{"formula": "Zr4CN3", "sg": "Amm2", "xc": "r2SCAN+SOC", "unit cell volume (16 atoms) [Å³]": 202.0}
{"formula": "RaBe2N2", "sg": "I4/mcm", "xc": "r²SCAN", "cell volume (Z = 4) [Å³]": 285.0}
{"formula": "TaHS", "sg": "P-3m1", "xc": "GGA-PBEsol", "cell volume V (Z = 2) [Å³]": 81.12}
{"formula": "CuAl2-type FeGe2", "xc": "r²SCAN", "conventional cell volume (Z = 4) [Å³]": 172.6}